{"compound": "Ca5(AsO4)3F", "space_group": "P-1", "system": "holes", "method": "HSE06 + spin-orbit coupling", "remark": "The holes are so heavy that they may hop rather than move in bands, which the calculation assumes", "highest power factor over relaxation time (300 K) [×10¹⁰ W/(m K² s)]": 3.1, "highest power factor over relaxation time (600 K) [×10¹⁰ W/(m K² s)]": 4.2, "highest power factor over relaxation time (900 K) [×10¹⁰ W/(m K² s)]": 4.1}
{"compound": "CdZn2S3", "space_group": "Cc", "method": "r2SCAN", "electron Frohlich coupling": 0.554, "electron polaron binding [meV]": 22, "electron polaron mass [m_e]": 0.20, "hole Frohlich coupling": 1.18, "hole polaron binding [meV]": 47, "hole polaron mass [m_e]": 0.98}
{"compound": "Ca3MnN3", "space_group": "Cmcm", "method": "r2SCAN", "bulk over shear modulus": 1.70, "longitudinal sound speed [km/s]": 7.08, "transverse sound speed [km/s]": 4.07, "mean sound speed [km/s]": 4.52, "Debye temperature [K]": 543, "minimum lattice thermal conductivity [W/(m K)]": 1.4}
{"compound": "Sc2CrZrS6", "space_group": "R3", "method": "r2SCAN", "elastic constant (C15) [GPa]": -9.6}
{"compound": "LaPO", "space_group": "Cmcm", "method": "r2SCAN", "unscreened plasma energy of free electrons [eV]": 3.36, "least unscreened plasma energy over polarisations [eV]": 0.29, "lowest plasmon [eV]": 2.21, "width of clear window above plasmon [eV]": 0.24, "sunlight absorbed by an opaque piece [%]": 63, "daylight through a 10 nm film [%]": 88}
{"compound": "L12 Ni3Fe", "space_group": "Pm-3m", "method": "MACE-MPA-0 (machine-learned potential)", "lowest optical phonon at the zone centre (negative if imaginary) [cm⁻¹]": 194.8}
{"compound": "V3O4F2", "space_group": "Pc", "method": "r2SCAN+U", "hole mass (at 10° from the normal to the bc plane) [m_e]": 6.8, "hole mass (along b) [m_e]": 7.5, "hole mass (at 10° from c) [m_e]": 9.4}
{"compound": "CaHfO3 (calcium hafnium oxide)", "space_group": "Cmcm", "method": "r2SCAN", "net magnetic moment [μB per atom]": 0.00}
{"compound": "AgAu6Al2", "space_group": "C2/m", "method": "r2SCAN", "field gradient Vzz (Ag) [×10²¹ V/m²]": -5.57, "field gradient's asymmetry (Ag)": 0.35, "field gradient Vzz (Al) [×10²¹ V/m²]": 1.18, "field gradient's asymmetry (Al)": 0.08, "quadrupole coupling size (Al) [MHz]": 4.18, "highest NQR line (Al) [MHz]": 1.25}
{"compound": "ordered RbK0.5Na0.5O", "space_group": "Ibam", "method": "r2SCAN", "electron mass (along a) [m_e]": 0.35, "electron mass (along c) [m_e]": 0.39, "electron mass (along b) [m_e]": 0.42}
{"compound": "V2MoFe", "space_group": "Fm-3m", "method": "r2SCAN", "formation energy [eV per atom]": -0.09}
{"compound": "Pr2NdPmN4", "space_group": "P2/m", "method": "r2SCAN", "electron density of states mass [m_e]": 0.34, "effective density of conduction states at 300 K [per cm³]": 5e+18, "distance to the next conduction band [eV]": 0.00, "hole mass [m_e]": 0.48, "hole density of states mass [m_e]": 1.3, "effective density of valence states at 300 K [per cm³]": 3.5e+19}